First-principles data

Q: What does r2SCAN give for Zn₂GeS₄ (I4̄)?
A: The energy of formation is -0.71 eV per atom.

Q: What does r²SCAN+rVV10 give for Tl₃TaSe₄ (I4̄3m)?
A: The volume is 30.5 Å³ per atom.

Task: estimate the r2SCAN result for K₄BaSi₃O₉ (Ama2).
Answer: field gradient Vzz (Ba) -7.37 ×10²¹ V/m², field gradient's asymmetry (Ba) 0.19, quadrupole coupling size (Ba) 42.1 MHz and highest NQR line (Ba) 21.2 MHz

Task: estimate the r2SCAN result for the (100) surface of CaRuRhC2 (I-4m2) (7.4 Å film).
Answer: density of states within about 0.2 eV of the Fermi level 0.289 states/eV per atom

Task: estimate the PET-OMat-S (machine-learned potential) result for YCo₂P₂ (I4/mmm).
Answer: energy of formation -1.04 eV per atom

Q: What does r²SCAN+D3(BJ)-ATM give for ZnCd₂C₃N₆ (C2/m) ((010) plane strained biaxially by +1%)?
A: The lowest optical phonon at the zone centre (negative if imaginary) is 84.96 cm⁻¹, the mean electronic relative permittivity is 4.271 and the long-wavelength refractive index (mean over directions) is 2.067.

Task: estimate the r2SCAN result for FrZn₂F₆ (P3̄1m).
Answer: interband ε2 (0.5 eV) 4.9, interband ε2 (0.75 eV) 0.10, interband ε2 (1 eV) 1.1, interband ε2 (1.25 eV) 3.4, interband ε2 (1.5 eV) 3.1 and interband ε2 (2 eV) 1.6

Task: estimate the r2SCAN result for CoAgGe (I4/mmm).
Answer: volume 15.4 Å³ per atom